First-principles data

Crystal & Case & Method & Remark & σ[ε$_{vert}$(+1→0) − E$_{VBM}$] over sites [eV] & σ[ε$_{vert}$(0→+1) − E$_{VBM}$] over sites [eV] & σ[ε$_{vert}$(0→-1) − E$_{VBM}$] over sites [eV] & σ[ε$_{vert}$(-1→0) − E$_{VBM}$] over sites [eV] & σ[ε$_{vert}$(-2→-1) − E$_{VBM}$] over sites [eV] \\
\hline
amorphous O$_{66.67}$Si$_{33.33}$ & point defect $\mathrm{Ir_{Si}}$ & HSE06 hybrid DFT & this method missed its lab check; a learned potential made the glass; HSE06 spreads holes too much in silica & 0.58 & 0.42 & 0.11 & 0.12 & 0.83 \\